First-principles data

Q: What does r²SCAN give for tetragonal BaLaMg2Ni [P4/mmm]?
A: The E_f is -0.12 eV per atom.

Task: estimate the HSE06 with spin-orbit coupling where it matters, over all directions result for 2H-WS2 [P63/mmc].
Answer: electron band mass 0.55 m_0

Task: estimate the r²SCAN+rVV10 result for AuF [Pnma].
Answer: g(EF) 0.054 per eV per atom

Q: What does GGA-PBEsol give for tetragonal MgScNO [P4/mmm] (under 5 GPa pressure)?
A: The softest optical mode frequency at q = 0 (negative if unstable) is 255.8 cm⁻¹, the κl,avg (300 K) is 32.45 W/m-K, the basal-plane (⊥ c) lattice thermal conductivity at T = 300 K is 33.17 W/m-K, the lattice contribution to the c-axis thermal conductivity at 300 K is 31.01 W/m-K and the mean phonon thermal conductivity κph at 300 K, excluding phonon-isotope scattering is 33.69 W/m-K.

Q: What does HSE give for a Li(Cd) center in monoclinic CaCdSn2Se4 [P2/m]?
A: The acceptor ionization energy (0/−1) is 0.00 eV and the (0/−1) acceptor level below the conduction band is 0.27 eV.

Task: estimate the r²SCAN+rVV10 result for a neutral Te vacancy in Sb2TeSe2 [R-3m].
Answer: total magnetic moment change ΔM upon vacancy formation 0.00 Bohr magnetons

Q: What does HSE give for MnIr7 [I4/mmm]?
A: The calculated Eg is 0.00 eV.

Q: What does r²SCAN give for the In3Ir/amorphous Al2O3 interface (remark: a learned potential made the glass; this method failed a lab check: effective work function on HfO₂)?
A: The effective work function is 3.915 eV.

Task: estimate the r²SCAN result for La12MgNi6 [Im-3].
Answer: C_abs/V of a small sphere in water (400–700 nm) 19 μm²/μm³ and C_abs/V of a small sphere in water (700–1350 nm) 4.5 μm²/μm³

Q: What does HSE06+BSE give for ilmenite LiNbO3?
A: The electron–hole binding energy of the lowest direct excitonic state is 0.995 eV, the photon energy of the first optically allowed exciton resonance is 4.537 eV and the 589 nm refractive index with excitonic contributions included is 2.215.
Experimentally, LiNbO3 (R3c) has a refractive index of 2.15 (at 1300 nm).

Q: What does r²SCAN give for tetragonal V6MnGe [P4/mmm]?
A: The atomic volume is 13.1 Å³ per atom.

Q: What does r²SCAN+rVV10 with HSE06 band edges give for the Ba2ZnO3 (001)/CuScO2 (11-22) heterointerface, coincidence cell 2?
A: The valence band step from CuScO2 to Ba2ZnO3 is -1.66 eV and the conduction band step from CuScO2 to Ba2ZnO3 is -0.846 eV.

Task: estimate the r²SCAN result for monoclinic Li3ScTi2Se6 [C2/m].
Answer: atomic volume 19.6 Å³ per atom

Q: What does r²SCAN+rVV10 give for YNiBi (110) covered by CdTe (110)?
A: The interface separation energy is 1.44 J m⁻², the minimum interfacial distance is 2.63 Å and the dipole-induced potential shift at the interface is 0.279 eV.

Q: What does r²SCAN with HSE06 band edges give for N on O's site in AlSiO3 [P-31m] (remark: further charges may be stable)?
A: The emission FWHM at 300 K for electron capture in charge state 0 is 0.78 eV.

Q: What does r²SCAN+rVV10 give for WSe2 (0001) covered by NbPd3 (001) (remark: this method failed a lab check: work of separation)?
A: The interface separation energy is 1.24 J m⁻².

Task: estimate the r²SCAN result for a random alloy of Mn0.75Co0.25B [Pnma].
Answer: atomic volume 8.2 Å³ per atom

Task: estimate the r²SCAN+rVV10 result for a-Hf-Ta-La-O (cation ratio Hf:Ta:La = 54:25:21) (remark: a learned potential made the glass; this method failed its lab check; its conductivities tend to be low).
Answer: thermal conductivity (Allen-Feldman, 300 K) 0.784 W/m-K and thermal diffusivity at 300 K 0.328 mm²/s

Q: What does r²SCAN give for the ScPd2Ga/c-BN (110) contact?
A: The interface energy E_int is 2.72 J m⁻².

Task: estimate the r²SCAN result for AgB2S4O16 [P-1].
Answer: vibrational contribution to the free energy at 50 K 106 meV atom⁻¹, vibrational contribution to the free energy at 100 K 104 meV atom⁻¹, vibrational contribution to the free energy at 200 K 96 meV atom⁻¹, vibrational contribution to the free energy at 298 K 82 meV atom⁻¹, vibrational contribution to the free energy at 600 K 12 meV atom⁻¹ and vibrational contribution to the free energy at 1000 K -129 meV atom⁻¹

Task: estimate the r²SCAN result for BaSrPt4Sn2 [P-6m2].
Answer: imaginary part of the interband dielectric function at 0.5 eV 32, imaginary part of the interband dielectric function at 0.75 eV 15, imaginary part of the interband dielectric function at 1 eV 6.9, imaginary part of the interband dielectric function at 1.25 eV 4.7, imaginary part of the interband dielectric function at 1.5 eV 5.3 and imaginary part of the interband dielectric function at 2 eV 8.3

Q: What does r²SCAN+rVV10 give for rhombohedral Sr4CeTh3P8 [R-3m]?
A: The zz component of the Th electric-field-gradient tensor in its principal axis system is 9.41 ×10²¹ V/m², the thorium electric field gradient (EFG) asymmetry parameter is 0.05, the magnitude of the Th quadrupole coupling constant is 708 MHz and the highest nuclear quadrupole resonance frequency of thorium is 212 MHz.

Task: estimate the PET-MAD-S 1.6+D3(BJ) (machine-learned potential) result for tetragonal AgMg2AlTe4 [I-42m] (under 1.5 GPa pressure).
Answer: softest optical mode frequency at q = 0 (negative if unstable) 31.63 cm⁻¹

Q: What does r²SCAN give for hexagonal Hf6PtBi2 [P-62m]?
A: The g(EF) is 0.50 per eV per atom.